{"compound": "Na2PbMnBr8", "space_group": "P2/m", "method": "r2SCAN+U+rVV10", "net moment [μB/formula unit]": 3.29}
{"compound": "β-LiSn", "space_group": "I41/amd", "method": "r2SCAN", "net magnetic moment [μB/formula unit]": 0.00}
{"compound": "SrCo2Ge2", "space_group": "I4/mmm", "method": "r2SCAN", "net magnetic moment per f.u. [Bohr magnetons]": 0.00}
{"compound": "zinc-blende GeSi", "space_group": "F-43m, #216", "method": "r2SCANh", "total magnetic moment [μB/formula unit]": 0.00}
{"compound": "beta-FeSO₄", "method": "revPBE", "remark": "in its own antiferromagnetic order", "magnetic moment per formula unit [μB]": 0.00}
{"compound": "Fe₃Co₄Si", "space_group": "I4/mmm, #139", "method": "LDA", "magnetic moment [μB/formula unit]": 13.31}
{"compound": "MgZr2Fe", "space_group": "P4/mmm", "method": "r2SCAN", "magnetic moment [μB/formula unit]": 0.31}
{"compound": "SrBi4S7", "space_group": "Cm", "method": "r2SCAN+rVV10", "total magnetic moment [μB/formula unit]": 0.00}
{"compound": "LiFePdF₆", "space_group": "R3, #146", "method": "r2SCAN", "remark": "the magnetic order is undecided", "net magnetic moment [μB/formula unit]": 3.00}
{"compound": "Cs₂RuBr₅Cl", "space_group": "I4mm, #107", "method": "HSE12s", "remark": "other calculations of this phase find no net moment", "total magnetic moment [μB per formula unit]": 2.00}
{"compound": "CaBi₂O₄", "space_group": "P-1, #2", "method": "r2SCAN", "magnetic moment [μB/formula unit]": 0.00}
{"compound": "AgMnAlF₆", "space_group": "P4₂nm, #102", "method": "PBE+U", "remark": "another spin order may be lower", "total magnetic moment per formula unit [μB]": 5.00}
{"compound": "BaLaCuTiO6", "space_group": "P4/mmm", "method": "r2SCAN+U", "net magnetic moment [μB/formula unit]": 0.00}
{"compound": "HgP2", "space_group": "Pna21", "method": "r2SCAN", "total spin moment [μB/formula unit]": 0.00}
{"compound": "FePt4Ni4", "space_group": "I4/mmm", "method": "LDA", "magnetic moment per formula unit [μB]": 6.50}
{"compound": "ScMo2Mn9", "space_group": "C2", "method": "r2SCAN", "total spin moment per formula unit [μB]": 0.00}
{"compound": "LiSnN", "space_group": "P6₃mc, #186", "method": "vdW-DF-cx", "magnetic moment per formula unit [μB]": 0.00}
{"compound": "Cu₃VO₄", "space_group": "I-42m, #121", "method": "r2SCAN+U", "total magnetic moment [μB per formula unit]": 0.00}
{"compound": "Ni₂Ta₄S₇O₅", "space_group": "Amm2, #38", "method": "r2SCAN", "remark": "another spin order may be lower", "magnetic moment [μB per formula unit]": 1.03}
{"compound": "CuTcO₄", "space_group": "Fd-3m, #227", "method": "r2SCAN+U+rVV10", "total magnetic moment [μB per formula unit]": 0.00}
{"compound": "CaRh₂P₂", "space_group": "I4/mmm, #139", "method": "r2SCAN", "total magnetic moment per formula unit [μB]": 0.00}
{"compound": "RbOsF₆", "space_group": "R-3m, #166", "method": "AM05", "remark": "other calculations of this phase find no net moment", "total magnetic moment per formula unit [μB]": 3.00}
{"compound": "La₄FeIr₅", "space_group": "C2, #5", "method": "r2SCAN", "remark": "the magnetic order is undecided", "total magnetic moment [μB per formula unit]": 0.00}
{"compound": "FeCoPtNi", "space_group": "I-4m2, #119", "method": "r2SCAN+rVV10", "remark": "another spin order may be lower", "total spin moment [μB per formula unit]": 6.04}